When K4NpO5 (space group P-1) is calculated with r2SCAN shifted to the HSE06 gap, the photon energy at which the direct absorption coefficient reaches 1 μm⁻¹ is 4.69 eV, the computed absorption onset energy minus bandgap is 0.70 eV, the photon energy at which the direct absorption coefficient reaches 10 μm⁻¹ is 4.97 eV, the α_dir(589 nm) is 0.00 per μm and the ideal solar cell efficiency η (thickness L = 0.5 μm, direct absorption) is 0.0 %.
When Ba2Sr3Nb10O30 (space group P1) is calculated with r2SCAN shifted to the HSE06 gap, the photon energy at which the direct absorption coefficient reaches 1 μm⁻¹ is 4.43 eV, the computed absorption onset energy minus bandgap is 0.81 eV, the photon energy at which the direct absorption coefficient reaches 10 μm⁻¹ is 4.71 eV, the α_dir(589 nm) is 0.00 per μm and the ideal solar cell efficiency η (thickness L = 0.5 μm, direct absorption) is 0.0 %.